Compound; Symmetry; Case; Theory; Remark; Result
Tm2Ni2In; P4/mbm; -; r2SCAN; 4f moments left out; net moment 0.00 μB/atom
tetragonal SnMgCu2Se4; P-42m; conduction electrons; HSE06 + SOC; -; "Seebeck coefficient at 900 K (doping 1e+18 per cm³) -161 μV/K; Seebeck coefficient at 900 K (doping 1e+19 per cm³) -229 μV/K; Seebeck coefficient at 900 K (doping 1e+20 per cm³) -115 μV/K"
tetragonal In3Ni12V; P4/mmm; -; r2SCAN; -; volume 12.2 Å³/atom
rhombohedral YRbTe2; R-3m; in the RbScTe2 lattice; r2SCAN; -; "mean distance to the nearest neighbour 3.170 Å; mean distance from the Y site to its 6 nearest neighbours 3.052 Å"
monoclinic C12H8MoN2O4Zn; P21/m; -; r2SCAN+rVV10; -; "mean Bader basin volume (N) 12.9 Å³; mean Bader basin volume (H) 6.2 Å³; mean Bader basin volume (Zn) 10.1 Å³; mean Bader basin volume (Mo) 11.1 Å³; mean Bader basin volume (C) 9.8 Å³; mean Bader basin volume (O) 17.5 Å³"
orthorhombic Pt3RuNi2; Cmmm; -; r2SCAN + SOC; -; "magnetic anisotropy constant 6.60 MJ/m³; magnetic anisotropy energy 1.1 meV per magnetic atom; magnetic anisotropy field 36 T; magnetic hardness parameter 6.26; bound on the energy product 42 kJ/m³; spin magnetisation 0.46 T"
orthorhombic CoSi; Immm; applied [010]–[001] shear of +2.25%; AM05; -; "density of states within about 0.2 eV of the Fermi level 0.556 states/eV per atom; mean Fermi velocity 3.023 10⁵ m/s"
Mg2Sc2Cu3Zn; P-4m2; on the lattice of Mg2Sc2Au3Zn; PBEsol; -; phonon-limited resistivity at 300 K 25.0 μΩ cm